DFT results

DFT (r2SCAN) gives monoclinic Ba2CaOs3O12 (C2) a total magnetic moment per atom of 0.00 Bohr magnetons per atom.